First-principles data

With r2SCAN+U, we obtain for K2VO(P2O7) (space group P4bm, #100) an electron density of states mass of 28 m_e, an effective density of conduction states at 300 K of 3.6e+21 per cm³, a distance to the next conduction band of its spin of 0.00 eV, a hole mass of 6.1 m_e, a hole density of states mass of 8.7 m_e and an effective density of valence states at 300 K of 6.5e+20 per cm³.
With r²SCAN, we obtain for ThNiSn (space group F-43m) an electron density of states mass of 1.8 m_e, an effective density of conduction states at 300 K of 5.8e+19 per cm³, a distance to the next conduction band of 1.81 eV, a hole mass of 0.65 m_e, a hole density of states mass of 3.3 m_e and an effective density of valence states at 300 K of 1.5e+20 per cm³.
Calculations on Mn3WO6 (space group R-3, #148) with r2SCAN+U yield an electron density of states mass of 1.1 m_e, an effective density of conduction states at 300 K of 2.7e+19 per cm³, a distance to the next conduction band of its spin of 0.11 eV, a distance to the conduction bottom of the other spin of 0.08 eV, a hole mass of 4.5 m_e and a hole density of states mass of 4.6 m_e.
With r²SCAN, we obtain for KNaS (space group Pnma, #62) an electron density of states mass of 0.32 m_e, an effective density of conduction states at 300 K of 4.4e+18 per cm³, a distance to the next conduction band of 1.38 eV, a hole mass of 3.2 m_e, a hole density of states mass of 3.7 m_e and an effective density of valence states at 300 K of 1.8e+20 per cm³.
Calculations on MnV5(PO4)6 (space group P1, #1) with r2SCAN+U yield an electron density of states mass of 12 m_e, an effective density of conduction states at 300 K of 1e+21 per cm³, a distance to the next conduction band of its spin of 0.42 eV, a distance to the conduction bottom of the other spin of 1.31 eV, a hole mass of 30 m_e and a hole density of states mass of 13 m_e.
Calculations on WMoSeS3 (space group P-6m2, #187) with r2SCAN+rVV10 yield an electron density of states mass of 1.3 m_e, an effective density of conduction states at 300 K of 3.7e+19 per cm³, a distance to the next conduction band of 0.35 eV, a hole mass of 0.78 m_e, a hole density of states mass of 0.76 m_e and an effective density of valence states at 300 K of 1.7e+19 per cm³.
With r²SCAN, we obtain for KNaNbOF5 (space group P4/nmm, #129) an electron density of states mass of 16 m_e, an effective density of conduction states at 300 K of 1.6e+21 per cm³, a distance to the next conduction band of 0.00 eV, a hole mass of 13 m_e, a hole density of states mass of 29 m_e and an effective density of valence states at 300 K of 3.9e+21 per cm³.
Calculations on Ba3Sb4Se9 (space group P21/c, #14) with r2SCAN+rVV10 yield an electron density of states mass of 1.9 m_e, an effective density of conduction states at 300 K of 6.6e+19 per cm³, a distance to the next conduction band of 0.00 eV, a hole mass of 3.7 m_e, a hole density of states mass of 6.2 m_e and an effective density of valence states at 300 K of 3.9e+20 per cm³.
Calculations on pyrite-type zinc diselenide with r²SCAN yield an electron density of states mass of 1.9 m_e, an effective density of conduction states at 300 K of 6.5e+19 per cm³, a distance to the next conduction band of 0.35 eV, a hole mass of 0.44 m_e, a hole density of states mass of 1.6 m_e and an effective density of valence states at 300 K of 5.1e+19 per cm³.
Calculations on V3O5F3 (space group Cc, #9) with r2SCAN+U yield an electron density of states mass of 2.0 m_e, an effective density of conduction states at 300 K of 7.1e+19 per cm³, a distance to the next conduction band of its spin of 0.25 eV, a distance to the conduction bottom of the other spin of 0.66 eV, a hole mass of 5.0 m_e and a hole density of states mass of 6.7 m_e.
Calculations on Cs2Pa(BO3)2 (space group R-3m, #166) with r²SCAN yield an electron density of states mass of 2.1 m_e, an effective density of conduction states at 300 K of 7.7e+19 per cm³, a distance to the next conduction band of its spin of 0.20 eV, a hole density of states mass of 19 m_e and an effective density of valence states at 300 K of 2e+21 per cm³.
Calculations on C16H16NO2Ru (space group P-1, #2) with r2SCAN+rVV10 yield an electron density of states mass of 12 m_e, an effective density of conduction states at 300 K of 1e+21 per cm³, a distance to the next conduction band of 0.40 eV, a hole mass of 17 m_e, a hole density of states mass of 9.5 m_e and an effective density of valence states at 300 K of 7.4e+20 per cm³.
With r2SCAN+rVV10, we obtain for RbNaCu2I4 (space group I222) an electron density of states mass of 0.99 m_e, an effective density of conduction states at 300 K of 2.5e+19 per cm³, a distance to the next conduction band of 0.78 eV, a hole mass of 1.7 m_e, a hole density of states mass of 1.6 m_e and an effective density of valence states at 300 K of 5e+19 per cm³.
Calculations on SrCrVO5 (space group C2/c) with r2SCAN+U yield an electron density of states mass of 2.1 m_e, an effective density of conduction states at 300 K of 7.8e+19 per cm³, a distance to the next conduction band of its spin of 0.42 eV, a hole mass of 3.9 m_e, a hole density of states mass of 9.8 m_e and an effective density of valence states at 300 K of 7.7e+20 per cm³.
Calculations on Tl2AlF5 (space group Cmcm) with r²SCAN yield an electron density of states mass of 0.76 m_e, an effective density of conduction states at 300 K of 1.7e+19 per cm³, a distance to the next conduction band of 0.93 eV, a hole mass of 1.1 m_e, a hole density of states mass of 1.4 m_e and an effective density of valence states at 300 K of 4e+19 per cm³.
With r²SCAN, we obtain for CaLaAl3O7 (space group P21, #4) an electron density of states mass of 0.55 m_e, an effective density of conduction states at 300 K of 1e+19 per cm³, a distance to the next conduction band of 0.59 eV, a hole mass of 6.6 m_e, a hole density of states mass of 8.1 m_e and an effective density of valence states at 300 K of 5.8e+20 per cm³.
With r2SCAN+rVV10, we obtain for CdInICl2 (space group P21/m, #11) an electron density of states mass of 1.6 m_e, an effective density of conduction states at 300 K of 4.9e+19 per cm³, a distance to the next conduction band of 0.35 eV, a hole mass of 1.3 m_e, a hole density of states mass of 2.1 m_e and an effective density of valence states at 300 K of 7.4e+19 per cm³.
Calculations on Rb3UF7 (space group Cm, #8) with r2SCAN+U yield an electron density of states mass of 26 m_e, an effective density of conduction states at 300 K of 3.2e+21 per cm³, a distance to the next conduction band of its spin of 0.13 eV, a distance to the conduction bottom of the other spin of 0.86 eV, a hole density of states mass of 28 m_e and an effective density of valence states at 300 K of 3.8e+21 per cm³.
With r2SCAN+rVV10, we obtain for K2CaMgP2 (space group Ibam) an electron density of states mass of 0.29 m_e, an effective density of conduction states at 300 K of 4e+18 per cm³, a distance to the next conduction band of 0.51 eV, a hole mass of 1.6 m_e, a hole density of states mass of 3.1 m_e and an effective density of valence states at 300 K of 1.4e+20 per cm³.
Calculations on Li2BeGeS4 (space group I-4) with r²SCAN yield an electron density of states mass of 0.96 m_e, an effective density of conduction states at 300 K of 2.4e+19 per cm³, a distance to the next conduction band of 0.96 eV, a hole mass of 0.87 m_e, a hole density of states mass of 0.82 m_e and an effective density of valence states at 300 K of 1.9e+19 per cm³.
With r²SCAN, we obtain for K3Na3ZnF8 (space group R-3m, #166) an electron density of states mass of 0.59 m_e, an effective density of conduction states at 300 K of 1.1e+19 per cm³, a distance to the next conduction band of 2.61 eV, a hole mass of 30 m_e, a hole density of states mass of 32 m_e and an effective density of valence states at 300 K of 4.6e+21 per cm³.
With r²SCAN, we obtain for NaSO2 (space group P2/c, #13) an electron density of states mass of 5.8 m_e, an effective density of conduction states at 300 K of 3.5e+20 per cm³, a distance to the next conduction band of 0.00 eV, a hole mass of 3.3 m_e, a hole density of states mass of 3.6 m_e and an effective density of valence states at 300 K of 1.7e+20 per cm³.
With r2SCAN+U, we obtain for MnIn2GeO6 (space group R3, #146) an electron density of states mass of 0.25 m_e, an effective density of conduction states at 300 K of 3.1e+18 per cm³, a distance to the next conduction band of its spin of 3.19 eV, a hole mass of 5.3 m_e, a hole density of states mass of 6.7 m_e and an effective density of valence states at 300 K of 4.4e+20 per cm³.
Calculations on Zn2AlCr3Se8 (space group R-3m, #166) with r²SCAN yield an electron density of states mass of 3.6 m_e, an effective density of conduction states at 300 K of 1.7e+20 per cm³, a distance to the next conduction band of its spin of 0.01 eV, a hole mass of 0.99 m_e, a hole density of states mass of 1.7 m_e and an effective density of valence states at 300 K of 5.8e+19 per cm³.
Calculations on Rb2NaAlAs2 (space group Ibam) with r2SCAN+rVV10 yield an electron density of states mass of 0.18 m_e, an effective density of conduction states at 300 K of 1.9e+18 per cm³, a distance to the next conduction band of 0.62 eV, a hole mass of 2.0 m_e, a hole density of states mass of 4.2 m_e and an effective density of valence states at 300 K of 2.2e+20 per cm³.
With r²SCAN, we obtain for Na10EuSn12 (space group I-43m) an electron density of states mass of 2.7 m_e, an effective density of conduction states at 300 K of 1.1e+20 per cm³, a distance to the next conduction band of its spin of 0.00 eV, a hole density of states mass of 25 m_e, an effective density of valence states at 300 K of 3.2e+21 per cm³ and a distance to the next valence band of its spin of 0.00 eV.
With r2SCAN+rVV10, we obtain for C13H21NaO4 (space group P1) an electron density of states mass of 3.7 m_e, an effective density of conduction states at 300 K of 1.8e+20 per cm³, a distance to the next conduction band of 0.00 eV, a hole mass of 32 m_e, a hole density of states mass of 11 m_e and an effective density of valence states at 300 K of 9e+20 per cm³.
Calculations on Cs4Au2BiAs (space group Amm2) with r2SCAN+rVV10 yield an electron density of states mass of 0.76 m_e, an effective density of conduction states at 300 K of 1.7e+19 per cm³, a distance to the next conduction band of 0.71 eV, a hole mass of 1.6 m_e, a hole density of states mass of 1.6 m_e and an effective density of valence states at 300 K of 5.1e+19 per cm³.
Calculations on Ca5Ta4O15 (space group P-3c1, #165) with r²SCAN yield an electron density of states mass of 1.7 m_e, an effective density of conduction states at 300 K of 5.3e+19 per cm³, a distance to the next conduction band of 0.00 eV, a hole mass of 9.4 m_e, a hole density of states mass of 17 m_e and an effective density of valence states at 300 K of 1.8e+21 per cm³.
With r²SCAN, we obtain for CaNbO4 (space group P-1, #2) an electron density of states mass of 4.7 m_e, an effective density of conduction states at 300 K of 2.6e+20 per cm³, a distance to the next conduction band of 0.13 eV, a hole mass of 5.6 m_e, a hole density of states mass of 13 m_e and an effective density of valence states at 300 K of 1.2e+21 per cm³.
With r²SCAN, we obtain for antifluorite magnesium silicide an electron density of states mass of 0.61 m_e, an effective density of conduction states at 300 K of 1.2e+19 per cm³, a distance to the next conduction band of 0.28 eV, a hole mass of 0.38 m_e, a hole density of states mass of 1.9 m_e and an effective density of valence states at 300 K of 6.5e+19 per cm³. As measured, Mg2Si (Fm-3m) has a hole mass of 0.9 m_e (CaF2 type, single value for the two degenerate upper valence bands).
Calculations on Cs3Ta2Ni3S8 (space group C2, #5) with r2SCAN+rVV10 yield an electron density of states mass of 5.3 m_e, an effective density of conduction states at 300 K of 3e+20 per cm³, a distance to the next conduction band of its spin of 0.09 eV, a distance to the conduction bottom of the other spin of 1.47 eV, a hole mass of 8.8 m_e and a hole density of states mass of 5.1 m_e.